MoOSeCl$_{7}$ [P$\bar{1}$] by r²SCAN+U+rVV10 => mean spins with what they induce (Mo) 1 μB
EuHI [P4/nmm] by r²SCAN+U => mean spins with what they induce (Eu) 6.98 μB
NiSbO2 [R-3m] by r2SCAN => mean spins with what they induce (Ni) 1.81 μB
BaVP$_{2}$O$_{8}$ [C2/m] by r²SCAN+U => mean spins with what they induce (V) 1 μB
IrLa$_{2}$O$_{6}$ [P2$_{1}$/c] by r2SCAN => mean spins with what they induce (Ir) 3 μB
AlFeSrO$_{4}$ [I$\bar{4}$] by r²SCAN+U => mean spins with what they induce (Fe) 5 μB
Ti$_{2}$Sc [Cmcm] by r2SCAN (remark: The state that began with all its spins parallel has lost its moments, and lies 15 meV per spin above this order in r2SCAN, which is far less than parallel spins do in the model. So its spins don't follow the model, and none of these values can be relied on) => mean spins with what they induce (Ti) 0.65 μB
Mn$_{2}$Si [I4/mmm] by r2SCAN (remark: With all its spins parallel, the crystal lies 122 meV per spin above this order in r2SCAN, which is far less than in the model. So its spins don't follow the model, and none of these values can be relied on) => mean spins with what they induce (Mn) 2.66 μB
ZnCoLa [C2/m] by r2SCAN => mean spins with what they induce (Co) 0.87 μB
C9H11MnN9O2 [C2/c] by r²SCAN+rVV10 => mean spins with what they induce (Mn) 5 μB
ilmenite-type MnNiO$_{3}$ by r2SCAN => mean spins with what they induce (Ni) 1.85 μB, mean spins with what they induce (Mn) 2.84 μB
MoBa$_{2}$O$_{4}$ [Immm] by r2SCAN => mean spins with what they induce (Mo) 1.73 μB
CuCaP$_{2}$O$_{7}$ [P2$_{1}$/c] by r²SCAN+U => mean spins with what they induce (Cu) 1 μB
Y4SiSb2 [I-42d] by r2SCAN => mean spins with what they induce (Y) 0.46 μB
MnPS3 [C2/m] by r2SCAN => mean spins with what they induce (Mn) 4.94 μB
FeCoLi$_{2}$O$_{4}$ [C2/c] by r²SCAN+U => mean spins with what they induce (Co) 4 μB, mean spins with what they induce (Fe) 5 μB